Simulation summary

| formula | symmetry | method | remark | result |
|---|---|---|---|---|
| MgLaZnIn2 | I4mm | PBEsol | - | cell volume (10 atoms) 236.2 Å³ |
| Lu8Y7MoO18(O2)7 | Cm | r²SCAN | - | unit cell volume (Z = 2) 1195 Å³; volume per atom 12.45 Å³ |
| LaMnRuP2 | I-4m2 | MACE-MPA-0 (machine-learned potential) | - | volume of the unit cell 168.4 Å³; number of formula units Z 2 |
| TlBiS₂ | R3̄m | PBEsol | - | cell volume (hexagonal axes, 12 atoms) 314.0 Å³ |
| GaAlAsBi | I212121 | LDA | - | volume of the unit cell 419.2 Å³; number of formula units Z 4 |
| In₄TeSeS₂ | P3m1 | PET-OMAD-S+D3(BJ) (machine-learned potential) | - | unit cell volume (8 atoms) 218.2 Å³; volume per atom 27.27 Å³ |
| ZnGaAl₅ | P4/mmm | r²SCAN | - | conventional cell volume (7 atoms) 119.2 Å³; volume per atom 17.03 Å³ |
| CaCd₂S₃ | Cmmm | PBEsol | - | conventional cell volume (Z = 2) 282.6 Å³; volume per atom 23.55 Å³ |
| RbIO₂F₂ | Pca2₁ | r²SCAN+rVV10 | - | cell volume V (Z = 4) 437.0 Å³; volume per atom 18.21 Å³ |
| Cd4OF6 | P42/nmc | r²SCAN | - | cell volume 305.1 Å³; number of atoms in the cell 22 |
| MnS2 | Fmm2 | LDA | - | unit cell volume (Z = 4) 179.0 Å³; volume per atom 14.91 Å³ |
| ordered ZnS₀.₅Te₀.₅ | R3m | PBEsol | - | unit cell volume (hexagonal axes) 281.6 Å³; number of atoms in the cell 12; volume per atom 23.47 Å³ |
| Ta₃BSe | Cmcm | r²SCAN+rVV10 | - | unit-cell volume (20 atoms) 317.2 Å³; volume per atom 15.86 Å³ |
| BaSr₃Au₂O₄I₂ | Cm | MACE-MPA-0 (machine-learned potential) | - | volume of the unit cell (24 atoms) 638.7 Å³; volume per atom 26.61 Å³ |
| 1T-PdSe2 | P-3m1 | r²SCAN | - | cell volume (Z = 1) 61.53 Å³ |
| Si₃CGe₂ | I4̄m2 | PBEsol | - | conventional cell volume (12 atoms) 205.3 Å³; volume per atom 17.11 Å³ |
| PdAu2In | F-43m | optB86b-vdW | - | conventional cell volume 281.0 Å³; number of atoms in the cell 16 |
| Pd₆Pt₂Cu | C2/m | r²SCAN | - | unit-cell volume (18 atoms) 266.6 Å³; volume per atom 14.81 Å³ |
| Mn₂PtPdNi₂ | P4/mmm | rev-vdW-DF2 | - | volume of the unit cell (6 atoms) 79.39 Å³; volume per atom 13.23 Å³ |
| FeMn₃B₂ | Fmm2 | PET-OMat-S (machine-learned potential) | - | cell volume 211.4 Å³; number of atoms in the cell 24 |
| Ti₃W₃Al₂C₄ | P3m1 | PET-OMat-S (machine-learned potential) | - | unit cell volume 150.7 Å³; number of formula units Z 1 |
| W3Pt | Pm-3n | HSE06 | - | unit cell volume 124.4 Å³; number of formula units Z 2 |
| Zr4CoNi | I422 | PBEsol | - | volume of the conventional unit cell 211.3 Å³; number of formula units Z 2 |
| Ti5Mo2 | I4/mmm | SevenNet-l3i5 (machine-learned potential) | doubtful: it relaxed to a cell whose proportions differ from the given one's by over 8% | volume of the unit cell (14 atoms) 234.7 Å³ |